Calculated properties

According to DFT (r2SCAN), NaLiTcO4 (Cmcm) has an E_above_hull of 52 meV atom⁻¹, an energy of cohesion of 4.72 eV per atom and a ρ_calc of 3.45 g/cm3.
According to r2SCAN+rVV10, C16H8F6O6S2 (P-1, #2) has an E_above_hull of 304 meV atom⁻¹, an energy of cohesion of 5.08 eV per atom and a ρ_calc of 1.90 g/cm3.